Computed values

## InSb-IV (Cmcm), -1.2% uniaxial strain along [100]
DFT (PBEsol) results
cell length a: 5.948 Å
unit-cell edge length b: 6.246 Å
cell parameter along the c axis: 17.29 Å
theoretical density: 7.338 g/cm3
nearest-neighbor distance averaged over all atoms: 2.968 Å
shortest bond length from In to its first coordination sphere: 2.974 Å
experiment: unstrained InSb (zincblende, F-43m): density 5774 kg/m³ (300 K)

## Mn2S4Zr (No. 91)
HSE06 hybrid DFT results
calculated energy band gap: 1.18 eV

## Cs3Ge2Pb2Rb (No. 5)
r2SCAN+rVV10 results
theoretical density: 5.05 g/cm3
energy above the convex hull of competing phases: 28 meV per atom
energy of cohesion: 2.52 eV per atom

## C2CaRu2 (No. 70)
r2SCAN meta-GGA results
4d-projected electron count per Ru site in the occupied bands: 6.9
DOS-weighted average of E − EF over occupied Ru 4d states: -3.52 eV
2p-projected electron count per C site in the occupied bands: 3.2
DOS-weighted average of E − EF over occupied C 2p states: -5.11 eV